Computed values

RbPS3 (space group P212121) by HSEsol -> magnetic moment 0.00 μB/formula unit
TiFe2Pt3 (space group Pmmm) by DFT (r2SCAN) -> magnetic moment 6.13 μB/formula unit
VMoSe2Te2 (space group P-6m2) by EV93 (remark: another spin order may be lower) -> magnetic moment 1.00 μB/formula unit
FeMn5 (space group P4/mmm) by DFT-PBEsol (remark: doubtful) -> magnetic moment 0.35 μB/formula unit
CoNi (space group Pnma) by DFT-PBEsol -> magnetic moment 2.35 μB/formula unit
ZrW24Mo7 (space group Fm-3m) by DFT (r2SCAN) -> magnetic moment 0.00 μB/formula unit
NiIn3V4O16 (space group C2/m) by r2SCAN+U (remark: the magnetic order is undecided) -> magnetic moment 1.00 μB/formula unit
AcThPaO6 (space group Imm2) by DFT (r2SCAN) -> magnetic moment 0.00 μB/formula unit
BaMoS4 (space group I41/a) by DFT (r2SCAN) -> magnetic moment 0.00 μB/formula unit
EuSnBr4 (space group R-3m) by r2SCAN+rVV10 -> magnetic moment 6.99 μB/formula unit
half-Heusler ZrPtSn by DFT (r2SCAN) -> magnetic moment 0.00 μB/formula unit
GdScSb (space group P4/nmm) by DFT-PBEsol -> magnetic moment 7.02 μB/formula unit
Ni8Zn (space group P-31m) by r2SCAN+rVV10 -> magnetic moment 4.92 μB/formula unit
HoRhSi3 (space group I4mm) by DFT (r2SCAN) (remark: 4f moments left out) -> magnetic moment 0.00 μB/formula unit
BaGaSi (space group P-6m2) by r2SCAN+rVV10 -> magnetic moment 0.00 μB/formula unit
CuAs2O4 (space group P42/mbc) by DFT (LDA) (remark: doubtful: the run may have ended in a false, metastable or unconverged electronic or spin state) -> magnetic moment 0.00 μB/formula unit
shandite-type Rh3Pb2S2 by DFT (r2SCAN) -> magnetic moment 0.00 μB/formula unit
Sc4NiCu (space group F-43m) by DFT (r2SCAN) -> magnetic moment 0.00 μB/formula unit
TlGdSe2 (space group R-3m) by r2SCAN+rVV10 -> magnetic moment 0.00 μB/formula unit
La3Fe4Ga4 (space group I-43m) by DFT (r2SCAN) -> magnetic moment 0.00 μB/formula unit
Cu3Mo2O9 (space group P-1) by DFT (r2SCAN) -> magnetic moment 0.00 μB/formula unit
Li3CuF6 (space group R-3) by DFT-PBE (remark: other calculations of this phase find no net moment) -> magnetic moment 2.0 μB/formula unit
FeCl3 (space group C2/c) by r2SCAN+U+rVV10 -> magnetic moment 0.00 μB/formula unit
Pt3Ag2Au4 (space group C2/m) by r2SCAN+rVV10 -> magnetic moment 0.00 μB/formula unit
CsGeBr2Cl (space group Pmn21) by r2SCAN+rVV10 -> magnetic moment 0.00 μB/formula unit
L10 MnPt by DFT (r2SCAN) -> magnetic moment 0.00 μB/formula unit
Ti8ON3 (space group C2/m) by DFT (r2SCAN) -> magnetic moment 0.00 μB/formula unit
Al2N (space group P3) by DFT (r2SCAN) -> magnetic moment 0.00 μB/formula unit
WMoS4 (space group Pnma) by DFT (r2SCAN) -> magnetic moment 0.00 μB/formula unit
Cs2LaPuO6 (space group Fm-3m) by DFT (r2SCAN) -> magnetic moment 0.00 μB/formula unit
cubic perovskite LaFeO3 by DFT-PBEsol (remark: doubtful; another spin order may be lower) -> magnetic moment 2.69 μB/formula unit
Ba2CaMoO6 (space group I4/m) by DFT (r2SCAN) -> magnetic moment 0.00 μB/formula unit